We ran r2SCAN on TaBeB (space group I-4m2) and found that its current spin polarization (I_maj − I_min)/(I_maj + I_min) is 0.00 %, its lowest plasma frequency ωp along any direction is 2.58 eV, its plasma frequency maximized over polarization directions is 2.88 eV, its ρλ figure of merit is 42.6 10⁻¹⁶ Ω m², its product of bulk resistivity and mean free path along the most favourable axis is 39.6 10⁻¹⁶ Ω m² and its ρ × λ (worst-case axis) is 50.2 10⁻¹⁶ Ω m².

We ran r2SCAN on Y4PdZn (space group F-43m) and found that its current spin polarization (I_maj − I_min)/(I_maj + I_min) is 0.00 %, its lowest plasma frequency ωp along any direction is 1.51 eV, its plasma frequency maximized over polarization directions is 1.51 eV, its ρλ figure of merit is 38.4 10⁻¹⁶ Ω m², its product of bulk resistivity and mean free path along the most favourable axis is 38.4 10⁻¹⁶ Ω m² and its ρ × λ (worst-case axis) is 38.4 10⁻¹⁶ Ω m².

When Mo3B (space group Cmcm) is calculated with r2SCAN, the current spin polarization (I_maj − I_min)/(I_maj + I_min) is 0.00 %, the lowest plasma frequency ωp along any direction is 3.84 eV, the plasma frequency maximized over polarization directions is 4.87 eV, the ρλ figure of merit is 11.2 10⁻¹⁶ Ω m², the product of bulk resistivity and mean free path along the most favourable axis is 9.2 10⁻¹⁶ Ω m² and the ρ × λ (worst-case axis) is 14.3 10⁻¹⁶ Ω m².

We ran r2SCAN+rVV10 on Rb6PdH2 (space group C2/m) and found that its current spin polarization (I_maj − I_min)/(I_maj + I_min) is 0.00 %, its Fermi velocity (RMS average) is 4.65 10⁵ m/s, its lowest plasma frequency ωp along any direction is 1.76 eV, its ρλ figure of merit is 57.5 10⁻¹⁶ Ω m², its product of bulk resistivity and mean free path along the most favourable axis is 39.0 10⁻¹⁶ Ω m² and its ρ × λ (worst-case axis) is 77.7 10⁻¹⁶ Ω m².